Computed values

compound; space group; system; theory; remark; result
orthorhombic CuV5; No. 65; -; r²SCAN; without LO-TO splitting; highest-frequency Γ mode without LO–TO splitting 296 1/cm
Fe7Al; Im-3m; -; r²SCAN; -; net magnetic moment μ 2.24 μB per atom
tetragonal PtCoSc2C; No. 123; -; r²SCAN; -; "minimum Co–C interatomic distance 1.81 Å; minimum Sc–C interatomic distance 2.26 Å; minimum Sc–Pt interatomic distance 2.90 Å"
a-Ti0.9Tb0.1O1.95/4H-SiC; -; -; r²SCAN with hybrid band edges; "a learned potential made the glass; 4f levels left out"; valence-edge offset (barrier for holes from 4H-SiC into Ti0.9Tb0.1O1.95) 2.01 eV
Ba2ZrS4(001) deposited on ThSiO4(110); -; -; r²SCAN+rVV10 with HSE06 band edges; -; "valence band offset of Ba2ZrS4 with respect to ThSiO4 2.77 eV; conduction band offset of Ba2ZrS4 with respect to ThSiO4 -2.67 eV"
tetragonal Ni4PdLa2Sb3; No. 115; -; HSE; -; DOS within ~0.4 eV of EF 0.440 states/eV per atom
trigonal Ir2RuSc3; No. 164; -; r²SCAN; -; "interband part of Im ε(ω) at a photon energy of 3 eV 9.5; interband part of Im ε(ω) at a photon energy of 5 eV 17"
orthorhombic Ir5Fe; No. 65; -; r²SCAN; -; "modulus of rigidity 192 GPa; Young's modulus of elasticity 482 GPa"
tetragonal Ga2IrRhSr; No. 119; -; r²SCAN; -; "interband part of Im ε(ω) at a photon energy of 0.5 eV 17; interband part of Im ε(ω) at a photon energy of 0.75 eV 23; interband part of Im ε(ω) at a photon energy of 1 eV 48; interband part of Im ε(ω) at a photon energy of 1.25 eV 44; interband part of Im ε(ω) at a photon energy of 1.5 eV 31; interband part of Im ε(ω) at a photon energy of 2 eV 18"
rhombohedral InCdPS; No. 160; neutral P-site vacancy, P-rich; r²SCAN+rVV10; -; "formation energy before geometry optimization 3.28 eV; ΔM_net 1 Bohr magnetons"
tetragonal Al2Pt2Ni2MnTi; No. 115; -; r²SCAN; -; "EFG asymmetry parameter η at the Ni site 0.60; abs(CQ) for Ni 12.7 MHz; highest NQR transition frequency for Ni 6.74 MHz"
Ta3N5; Cmcm; -3% uniaxial strain along [100]; r²SCAN; -; electron band mass 0.45 m0
6-MnP4; -; (010) face, outermost layer MnP4, subsurface MnP2; r²SCAN; -; work function 4.84 eV
orthorhombic CdMgSe2; No. 31; temperature: 300; Boltzmann equation in the hybrid HSE06; -; "HSE06-BTE ⟨κl⟩ at 300 K 6.27 W/(m·K); smallest principal value of the HSE06 BTE lattice thermal conductivity tensor at 300 K 5.19 W/(m·K); anisotropy factor κ_lat(max)/κ_lat(min) at T = 300 K from the BTE with the HSE06 hybrid functional 1.37; HSE06-BTE average phonon linewidth normalized by frequency at 300 K 1.20 %; relative coherence contribution to the lattice thermal conductivity at 300 K (BTE, HSE06) 1.00 %"
cubic Y2CaO4; No. 227; -; r²SCAN; -; "ratio of bulk to shear moduli (K/G) 2.43; longitudinal sound velocity vL 6.63 km s⁻¹; transverse elastic wave velocity vt 3.42 km s⁻¹; mean acoustic wave velocity 3.83 km s⁻¹; ΘD 454 K; minimum lattice thermal conductivity 1.2 W/(m·K)"
tetragonal KCs3Se2; No. 115; -; r²SCAN+rVV10; -; "electron density-of-states effective mass 0.35 m0; effective density of states at the conduction band edge at 300 K 5.1e+18 per cm³; energy of the next conduction band above the lowest one 0.66 eV; hole effective mass mp* 2.6 m0; density-of-states mass md* for holes 2.4 m0; effective density of states in the valence band at 300 K 9.4e+19 per cm³"
cubic Ni4MnY; No. 216; -; r²SCAN; -; formation energy from the elements -0.32 eV per atom
a-La0.9Al0.1O1.5/GaN; -; -; r²SCAN with hybrid band edges; a learned potential made the glass; valence-edge offset (barrier for holes from GaN into La0.9Al0.1O1.5) 0.322 eV
orthorhombic Y2SrTe4; No. 62; -; r²SCAN+rVV10; -; "ΔE_hull 0.0 meV atom⁻¹; atomisation energy per atom 4.74 eV per atom; ρ_calc 5.40 g/cm3; DFT+SOC formation energy -1.780 eV per atom"
Cu2O(SeO3); P21/c; at 600 K; r²SCAN; -; "size of cubic forces relative to harmonic forces in per cent for classical thermal motion 25; four-phonon percentage of the total scattering rate of heat-carrying phonons 16; tunnelling contribution as a percentage of thermal conductivity 24"
bilayer SbAsO4; -; -; r²SCAN+rVV10; -; "work of separation W_sep 0.435 J/m^2; ks 37.8 GPa/nm; interlayer gap measured between outermost atom centers 1.94 Å"
tetragonal NiCoYB2; No. 119; -; r²SCAN; -; density of states at the Fermi level 0.42 per eV per atom
KPu2O7; Pm; -; r²SCAN+U; -; "number of 2p electrons per oxygen atom in filled states 4.4; oxygen 2p band centre (filled states only, valence band top at zero) -2.66 eV"
Rh3Ir4; I4/mmm; -; r²SCAN; -; density of states at the Fermi level 0.93 per eV per atom
monoclinic Cu2La2O5; No. 12; at 600 K; r²SCAN; -; "median mean free path of heat carriers 13 nm; median velocity of the phonons responsible for heat conduction 2.8 km s⁻¹; median phonon scattering time for heat-carrying modes 4.1 ps"
hexagonal CuBaAs; No. 187; n-type conduction; HSE06+SOC; -; "Seebeck coefficient S at T = 300 K and doping concentration 1e+18 cm⁻³ -752 μV/K; Seebeck coefficient S at T = 300 K and doping concentration 1e+19 cm⁻³ -554 μV/K; Seebeck coefficient S at T = 300 K and doping concentration 1e+20 cm⁻³ -356 μV/K; Seebeck coefficient S at T = 300 K and doping concentration 1e+21 cm⁻³ -163 μV/K"
HgCd2S3; Cc; at 300 K; r²SCAN+rVV10; -; "grain-interior phonon thermal conductivity parallel to a at 100 nm grain size 0.80 W/(m·K); single-grain lattice thermal conductivity κl (b axis, 100 nm grain) 0.65 W/(m·K); intragrain lattice thermal conductivity along c for a grain size of 100 nm 0.86 W/(m·K)"
monoclinic InHg2CuTe4; No. 8; +3.6% biaxial strain in the (010) plane; r²SCAN; -; "E_strain 19.16 meV atom⁻¹; mean in-plane normal stress in the tension-positive convention 2.547 GPa"
monoclinic CrMgSiO5; No. 15; -; r²SCAN+U; -; "minimum Si–O interatomic distance 1.62 Å; minimum Cr–O interatomic distance 1.84 Å; minimum Mg–O interatomic distance 2.04 Å"
triclinic Hf7CeO16; No. 1; -; r²SCAN; -; "high-frequency dielectric constant 5.03; ionic contribution to the dielectric constant 19.4; refractive index 2.24; Δn 0.051; reflectivity below the band gap 0.147; αel 37.7 Å³ per formula unit"
CuAlGeS4; I-4; at 600 K; r²SCAN; -; "frequency below which phonons contribute 50% of κL in 100 nm grains 57 1/cm; frequency below which phonons contribute 90% of κL in 100 nm grains 90 1/cm"
CaZrP2O8; P-3m1; -; SevenNet-0 (machine-learned potential); -; "elastic modulus C44 34.78 GPa; Voigt-Reuss-Hill Poisson ratio ν_VRH 0.292; speed of sound (longitudinal, polycrystalline) 5.829 km s⁻¹; vt (polycrystal) 3.157 km s⁻¹; θD^el 437.6 K"